monoclinic Ag<sub>6</sub>W<sub>3</sub>O<sub>20</sub>Te<sub>4</sub> in C2/c, substitutional nitrogen on the oxygen site, on the 8f position with (x, y, z) = (0.23, 0.41, 0.45)
functional: r2SCAN with HSE06 band edges
number of unpaired spins in charge state +1: 0.00
number of unpaired spins in charge state 0: 1
number of unpaired spins in charge state -1: 0.00